Calculated properties

crystal  space group  method  result
Y₄RuCu₂Zn  R3̄m, rhombohedral  r2SCAN meta-GGA  modulus of the copper nuclear quadrupole coupling e²Qq/h 1.26 MHz; highest-frequency Cu NQR line 0.631 MHz; Vzz(Zn) -0.75 ×10²¹ V/m²; electric field gradient asymmetry η at the zinc nucleus 0.00; modulus of the zinc nuclear quadrupole coupling e²Qq/h 2.21 MHz; highest-frequency Zn NQR line 0.662 MHz
C₁₀H₁₅Cl₂CrO  P1̄, triclinic  r²SCAN+rVV10  modulus of the oxygen nuclear quadrupole coupling e²Qq/h 3.55 MHz; highest-frequency O NQR line 1.06 MHz
CsNaTe  P4/nmm, tetragonal  r²SCAN+rVV10  modulus of the sodium nuclear quadrupole coupling e²Qq/h 0.737 MHz; highest-frequency Na NQR line 0.369 MHz; Vzz(Te) 1.47 ×10²¹ V/m²; electric field gradient asymmetry η at the tellurium nucleus 0.00
Mn2VAl  P4/mmm  r2SCAN meta-GGA  modulus of the vanadium nuclear quadrupole coupling e²Qq/h 1.88 MHz; highest-frequency V NQR line 0.402 MHz; Vzz(Al) -1.08 ×10²¹ V/m²; electric field gradient asymmetry η at the aluminum nucleus 0.00; modulus of the aluminum nuclear quadrupole coupling e²Qq/h 3.84 MHz; highest-frequency Al NQR line 1.15 MHz
LaMoN₃  P4mm, tetragonal  r2SCAN meta-GGA  modulus of the molybdenum nuclear quadrupole coupling e²Qq/h 6.75 MHz; highest-frequency Mo NQR line 2.03 MHz
CsScSn₂Cl₈  P3̄, trigonal  r²SCAN+rVV10  modulus of the scandium nuclear quadrupole coupling e²Qq/h 1.37 MHz; highest-frequency Sc NQR line 0.295 MHz; Vzz(Sn) -24.2 ×10²¹ V/m²; electric field gradient asymmetry η at the tin nucleus 0.00
ZnThN₂  R3̄m, rhombohedral  r2SCAN meta-GGA  modulus of the thorium nuclear quadrupole coupling e²Qq/h 4513 MHz; highest-frequency Th NQR line 1354 MHz; Vzz(N) 3.29 ×10²¹ V/m²; electric field gradient asymmetry η at the nitrogen nucleus 0.00; modulus of the nitrogen nuclear quadrupole coupling e²Qq/h 1.63 MHz; highest-frequency N NQR line 1.22 MHz
Hf2TaAl  P4/mmm  r2SCAN meta-GGA  modulus of the tantalum nuclear quadrupole coupling e²Qq/h 1597 MHz; highest-frequency Ta NQR line 342 MHz; Vzz(Al) -0.90 ×10²¹ V/m²; electric field gradient asymmetry η at the aluminum nucleus 0.00; modulus of the aluminum nuclear quadrupole coupling e²Qq/h 3.19 MHz; highest-frequency Al NQR line 0.958 MHz
Mg₁₄ZnAlO₁₆  Pmmm, orthorhombic  r2SCAN meta-GGA  modulus of the aluminum nuclear quadrupole coupling e²Qq/h 16.2 MHz; highest-frequency Al NQR line 4.65 MHz
BaIrZn₂In  P4/mmm, tetragonal  r2SCAN meta-GGA  modulus of the zinc nuclear quadrupole coupling e²Qq/h 45.4 MHz; highest-frequency Zn NQR line 13.6 MHz; Vzz(In) -38.7 ×10²¹ V/m²; electric field gradient asymmetry η at the indium nucleus 0.00; modulus of the indium nuclear quadrupole coupling e²Qq/h 722 MHz; highest-frequency In NQR line 120 MHz
SrMg2In4  I4/mmm  r2SCAN meta-GGA  modulus of the magnesium nuclear quadrupole coupling e²Qq/h 4.90 MHz; highest-frequency Mg NQR line 1.47 MHz; Vzz(In) 2.38 ×10²¹ V/m²; electric field gradient asymmetry η at the indium nucleus 0.26; modulus of the indium nuclear quadrupole coupling e²Qq/h 44.4 MHz; highest-frequency In NQR line 7.36 MHz
Pt₈GaAl₂  Immm, orthorhombic  r2SCAN meta-GGA  modulus of the aluminum nuclear quadrupole coupling e²Qq/h 1.36 MHz; highest-frequency Al NQR line 0.385 MHz
BaSI  C2/m  r²SCAN+rVV10  modulus of the sulfur nuclear quadrupole coupling e²Qq/h 47.2 MHz; highest-frequency S NQR line 23.6 MHz; Vzz(I) 3.30 ×10²¹ V/m²; electric field gradient asymmetry η at the iodine nucleus 0.49; modulus of the iodine nuclear quadrupole coupling e²Qq/h 54.9 MHz; highest-frequency I NQR line 15.8 MHz
Sr₂Cu₂TeO₆Br₂  P2₁/c, monoclinic  r²SCAN+U  modulus of the bromine nuclear quadrupole coupling e²Qq/h 36.0 MHz; highest-frequency Br NQR line 19.2 MHz
SrCuScTe₂Se  Cmcm, orthorhombic  r²SCAN+rVV10  modulus of the copper nuclear quadrupole coupling e²Qq/h 3.06 MHz; highest-frequency Cu NQR line 1.53 MHz; Vzz(Sc) -0.58 ×10²¹ V/m²; electric field gradient asymmetry η at the scandium nucleus 0.78; modulus of the scandium nuclear quadrupole coupling e²Qq/h 3.09 MHz; highest-frequency Sc NQR line 0.619 MHz
PdVS2  R-3m  r2SCAN meta-GGA  modulus of the sulfur nuclear quadrupole coupling e²Qq/h 2.24 MHz; highest-frequency S NQR line 1.12 MHz
TaCoRhPd  Pmmm, orthorhombic  r2SCAN meta-GGA  modulus of the cobalt nuclear quadrupole coupling e²Qq/h 13.3 MHz; highest-frequency Co NQR line 2.70 MHz; Vzz(Rh) -3.90 ×10²¹ V/m²; electric field gradient asymmetry η at the rhodium nucleus 0.12; Vzz(Pd) 3.27 ×10²¹ V/m²; electric field gradient asymmetry η at the palladium nucleus 0.48
Y₃MgAg₃In₂  Amm2, orthorhombic  r2SCAN meta-GGA  modulus of the indium nuclear quadrupole coupling e²Qq/h 135 MHz; highest-frequency In NQR line 22.4 MHz
Cu2CoGeSe4  Pmn21  r2SCAN meta-GGA  modulus of the cobalt nuclear quadrupole coupling e²Qq/h 19.7 MHz; highest-frequency Co NQR line 4.18 MHz; Vzz(Ge) 0.79 ×10²¹ V/m²; electric field gradient asymmetry η at the germanium nucleus 0.51; modulus of the germanium nuclear quadrupole coupling e²Qq/h 3.72 MHz; highest-frequency Ge NQR line 0.607 MHz
Zr2NiPtCu2In2  P-4m2  r2SCAN meta-GGA  modulus of the nickel nuclear quadrupole coupling e²Qq/h 0.925 MHz; highest-frequency Ni NQR line 0.462 MHz; Vzz(In) -1.34 ×10²¹ V/m²; electric field gradient asymmetry η at the indium nucleus 0.89; modulus of the indium nuclear quadrupole coupling e²Qq/h 25.1 MHz; highest-frequency In NQR line 3.90 MHz
C₁₃H₉N₇O₈S₂Zn  C2/c, monoclinic  r²SCAN+rVV10  modulus of the sulfur nuclear quadrupole coupling e²Qq/h 28.7 MHz; highest-frequency S NQR line 15.1 MHz
CaMnO₂  R3̄m, rhombohedral  r²SCAN+U  modulus of the manganese nuclear quadrupole coupling e²Qq/h 9.26 MHz; highest-frequency Mn NQR line 2.77 MHz; Vzz(O) -0.54 ×10²¹ V/m²; electric field gradient asymmetry η at the oxygen nucleus 0.08; modulus of the oxygen nuclear quadrupole coupling e²Qq/h 0.335 MHz; highest-frequency O NQR line 0.101 MHz
Mg₂Pd₉Sb  P4/mmm, tetragonal  r2SCAN meta-GGA  modulus of the antimony nuclear quadrupole coupling e²Qq/h 11.0 MHz; highest-frequency Sb NQR line 3.31 MHz
Zr₂TiO₆  P4₂/mnm, tetragonal  r2SCAN meta-GGA  modulus of the titanium nuclear quadrupole coupling e²Qq/h 13.2 MHz; highest-frequency Ti NQR line 2.84 MHz
ordered SrMg₀.₅Zn₀.₅Bi₂  I4̄m2, tetragonal  r²SCAN+rVV10  modulus of the magnesium nuclear quadrupole coupling e²Qq/h 1.75 MHz; highest-frequency Mg NQR line 0.525 MHz; Vzz(Zn) 0.01 ×10²¹ V/m²
KNpGeBr₆  P3̄1c, trigonal  r²SCAN+U  modulus of the germanium nuclear quadrupole coupling e²Qq/h 2.67 MHz; highest-frequency Ge NQR line 0.445 MHz; Vzz(Br) -12.8 ×10²¹ V/m²; electric field gradient asymmetry η at the bromine nucleus 0.98; modulus of the bromine nuclear quadrupole coupling e²Qq/h 95.5 MHz; highest-frequency Br NQR line 54.9 MHz
SrMgGe  Pnma, orthorhombic  r2SCAN meta-GGA  modulus of the magnesium nuclear quadrupole coupling e²Qq/h 3.72 MHz; highest-frequency Mg NQR line 1.11 MHz; Vzz(Ge) 5.77 ×10²¹ V/m²; electric field gradient asymmetry η at the germanium nucleus 0.33; modulus of the germanium nuclear quadrupole coupling e²Qq/h 27.4 MHz; highest-frequency Ge NQR line 4.52 MHz
Hf2AuAl2  P4/mbm  r2SCAN meta-GGA  modulus of the aluminum nuclear quadrupole coupling e²Qq/h 5.25 MHz; highest-frequency Al NQR line 1.57 MHz
ZnTiW(PO₄)₃  R3c, rhombohedral  r²SCAN+U  modulus of the titanium nuclear quadrupole coupling e²Qq/h 2.15 MHz; highest-frequency Ti NQR line 0.461 MHz; Vzz(W) 5.21 ×10²¹ V/m²; electric field gradient asymmetry η at the tungsten nucleus 0.00; Vzz(P) -1.97 ×10²¹ V/m²; electric field gradient asymmetry η at the phosphorus nucleus 0.98
CsRbKH3  P21/m  r²SCAN+rVV10  modulus of the rubidium nuclear quadrupole coupling e²Qq/h 9.93 MHz; highest-frequency Rb NQR line 5.07 MHz; Vzz(K) 1.73 ×10²¹ V/m²; electric field gradient asymmetry η at the potassium nucleus 0.49; modulus of the potassium nuclear quadrupole coupling e²Qq/h 2.52 MHz; highest-frequency K NQR line 1.31 MHz
ordered Hf₀.₅Zr₀.₅Cu₃  Pmm2, orthorhombic  r2SCAN meta-GGA  modulus of the zirconium nuclear quadrupole coupling e²Qq/h 22.2 MHz; highest-frequency Zr NQR line 6.24 MHz
LaScNiP₂  P6₃mc, hexagonal  r2SCAN meta-GGA  modulus of the scandium nuclear quadrupole coupling e²Qq/h 3.70 MHz; highest-frequency Sc NQR line 0.793 MHz; Vzz(Ni) 0.89 ×10²¹ V/m²; electric field gradient asymmetry η at the nickel nucleus 0.00; modulus of the nickel nuclear quadrupole coupling e²Qq/h 3.50 MHz; highest-frequency Ni NQR line 1.75 MHz